Simulation summary

Formula, Space group, Theory, Result
TiNbTe4, C2/m, r2SCAN+rVV10, Bader partial charge averaged over Ti sites 1.45 e; Bader partial charge averaged over Nb sites 1.27 e; Bader partial charge averaged over Te sites -0.68 e
CuIrMnO6, P-1, r2SCAN+U, Bader partial charge averaged over Cu sites 1.33 e; Bader partial charge averaged over Mn sites 2.01 e; Bader partial charge averaged over Ir sites 2.25 e; Bader partial charge averaged over O sites -0.93 e
Cs4F8K3Na, R-3m, r²SCAN, Bader partial charge averaged over Cs sites 0.88 e; Bader partial charge averaged over K sites 0.88 e; Bader partial charge averaged over Na sites 0.92 e; Bader partial charge averaged over F sites -0.88 e
SrMg2Ir, Cmcm, r²SCAN, Bader partial charge averaged over Sr sites 1.26 e; Bader partial charge averaged over Mg sites 1.18 e; Bader partial charge averaged over Ir sites -3.63 e
Ca2Au6Ga, P-3m1, r²SCAN, Bader partial charge averaged over Ca sites 1.48 e; Bader partial charge averaged over Au sites -0.59 e; Bader partial charge averaged over Ga sites 0.60 e
CsO12P4Sm, P2_1/c, r²SCAN, Bader partial charge averaged over Cs sites 0.91 e; Bader partial charge averaged over Sm sites 2.40 e; Bader partial charge averaged over P sites 3.87 e; Bader partial charge averaged over O sites -1.57 e
Cs3K3CaBr8, R-3m, r2SCAN+rVV10, Bader partial charge averaged over Cs sites 0.84 e; Bader partial charge averaged over K sites 0.85 e; Bader partial charge averaged over Ca sites 1.57 e; Bader partial charge averaged over Br sites -0.83 e
Ba6Bi2PTe, P21/c, r2SCAN+rVV10, Bader partial charge averaged over Ba sites 1.23 e; Bader partial charge averaged over Bi sites -1.94 e; Bader partial charge averaged over P sites -1.95 e; Bader partial charge averaged over Te sites -1.53 e